Computed values

Q: What does r2SCAN with HSE06 band edges give for a substitutional Nd impurity at the Au site in Au2O3 (gold oxide) (No. 43)?
A: The number of unpaired electrons outside 4f shells in charge state +1 is 1 and the number of unpaired electrons outside 4f shells in charge state 0 is 0.00.

Task: estimate the r2SCAN+rVV10 with HSE06 band edges result for a cesium antisite on the erbium site (Cs_Er) in CsErZnSe₃ (Cmcm, orthorhombic) (remark: further charges may be stable).
Answer: number of unpaired electrons outside 4f shells in charge state 0 0.00, number of unpaired electrons outside 4f shells in charge state -1 1 and number of unpaired electrons outside 4f shells in charge state -2 0.00

Task: estimate the r2SCAN with HSE06 band edges result for a praseodymium-on-lithium substitution (Pr_Li) in LiScO₂ (I4₁/amd, tetragonal).
Answer: number of unpaired electrons outside 4f shells in charge state +2 0.00, number of unpaired electrons outside 4f shells in charge state +1 1, number of unpaired electrons outside 4f shells in charge state -1 1, number of unpaired electrons outside 4f shells in charge state -3 1 and number of unpaired electrons outside 4f shells in charge state -4 0.00

Task: estimate the r2SCAN with HSE06 band edges result for a zirconium-on-praseodymium substitution (Zr_Pr) in PrHo₃S₆ (P2₁/m, monoclinic) (remark: further charges may be stable).
Answer: number of unpaired electrons outside 4f shells in charge state +1 0.00 and number of unpaired electrons outside 4f shells in charge state 0 1

Task: estimate the r2SCAN with HSE06 band edges result for a holmium-on-aluminum substitution (Ho_Al) in AlF₃ (Cmcm, orthorhombic) (8d: 0.25, 0.25, 0).
Answer: number of unpaired electrons outside 4f shells in charge state +1 1, number of unpaired electrons outside 4f shells in charge state 0 0.00 and number of unpaired electrons outside 4f shells in charge state -2 0.00